Simulation summary

tetragonal K2WBr2Cl4 (I4/m); r2SCAN+U+rVV10; net spin moment: 0.00 μB per atom